Computed values

Calculations on MgHfRuIr (#216) with r²SCAN yield a nearest neighbours (Hf–Ru) of 2.74 Å, a nearest neighbours (Mg–Ir) of 2.74 Å and a nearest neighbours (Mg–Ru) of 2.74 Å.

With PBEsol, we obtain for YSc2In3Te6 (C2/m) a shear modulus (Hill average) of 23.54 GPa, a Young's modulus (Hill average) of 57.97 GPa, a Poisson's ratio (Hill average) of 0.231, a longitudinal speed of sound in a polycrystal of 3.365 km/s, a transverse speed of sound in a polycrystal of 1.989 km/s and an elastic Debye temperature of 211.2 K.

With r2SCAN+U+rVV10, we obtain for HgTi2I6 (#12) an energy above hull of 84 meV/atom, a density of 4.64 g/cm³ and a formation energy with spin-orbit coupling of -0.724 eV/atom.

With r2SCAN+rVV10, we obtain for Pb2GeCl6 (#14) an electrons per atom (filled shells, Pb 6s) of 2.0, a band centre from the valence band top (filled shells, Pb 6s) of -6.79 eV, an electrons per atom (filled shells, Pb 6p) of 1.2, an electrons per atom (filled shells, Ge 4s) of 2.0, a band centre from the valence band top (filled shells, Ge 4s) of -5.56 eV and an electrons per atom (filled shells, Ge 4p) of 1.5.

With r²SCAN, we obtain for Ta3V (#166) a volume of 17.2 Å³/atom.

With r²SCAN, we obtain for vanadium monohydride (#66) an energy of formation of -0.24 eV/atom.

Calculations on ZnS0.4375Se0.1875Te0.375/Zn0.5Cd0.5S0.9375Se0.0625 (substrate: GaAs(001)) with HSE06+SOC yield an electron barrier from the first layer into the second of -0.664 eV, a hole barrier from the first layer into the second of 1.060 eV, a calculated first layer's gap of 2.097 eV and a calculated second layer's gap of 2.493 eV.

With PBEsol, we obtain for MgCo2BiO6 (R3) a density of states within about 0.2 eV of the Fermi level of 0.405 states/eV per atom.

Calculations on a statistically disordered mixed crystal of Co0.062In0.938Sb (#216) with r2SCAN+rVV10 yield an energy of formation of -0.15 eV/atom.

Calculations on a sulfur vacancy (V_S) in wurtz-stannite Cu2CdSiS4 (4b site (0.22, 0.84, 0.87), under growth conditions most favorable to the defect) with r2SCAN with HSE06 band edges yield a formation energy with Fermi level at valence band top (charge +2) of 1.14 eV, a formation energy with Fermi level at valence band top (charge +1) of 2.03 eV, a formation energy with Fermi level at valence band top (charge 0) of 1.79 eV, a formation energy with Fermi level at valence band top (charge -1) of 3.73 eV and a formation energy with Fermi level at valence band top (charge -2) of 5.90 eV.

Calculations on Ca2Pt2Ga (Immm) with r²SCAN yield an absorption of a small sphere in water (400 to 700 nm) of 24 μm²/μm³ and an absorption of a small sphere in water (700 to 1350 nm) of 9.0 μm²/μm³.

With r2SCAN+U, we obtain for BaMn(SO4)2 (R-3) an elastic constant (C11) of 111 GPa, an elastic constant (C12) of 37.1 GPa, an elastic constant (C13) of 41.6 GPa, an elastic constant (C33) of 67.9 GPa, an elastic constant (C44) of 39.2 GPa and an elastic constant (C14) of 12.4 GPa.

With r2SCAN+rVV10, we obtain for C14H12O2Se (#15) an electrons per atom (filled shells, C 2p) of 2.9, a band centre from the valence band top (filled shells, C 2p) of -4.46 eV, an electrons per atom (filled shells, H 1s) of 0.7, a band centre from the valence band top (filled shells, H 1s) of -5.47 eV, an electrons per atom (filled shells, O 2p) of 4.7 and a band centre from the valence band top (filled shells, O 2p) of -2.52 eV.

With r²SCAN, we obtain for VMoSi4 (#12) an energy of formation of -0.43 eV/atom.

Calculations on La2ScMg6 (#191) with r²SCAN yield a field gradient Vzz (La) of 22.7 ×10²¹ V/m², a field gradient's asymmetry (La) of 0.00, a quadrupole coupling size (La) of 113 MHz, a highest NQR line (La) of 24.2 MHz, a field gradient Vzz (Sc) of -3.40 ×10²¹ V/m² and a field gradient's asymmetry (Sc) of 0.00.

With r2SCAN+U, we obtain for KCr3O8 (#12) a bulk over shear modulus of 1.59, a longitudinal sound speed of 4.58 km/s, a transverse sound speed of 2.68 km/s, a mean sound speed of 2.97 km/s, a Debye temperature of 360 K and a minimum lattice thermal conductivity of 0.92 W/(m K).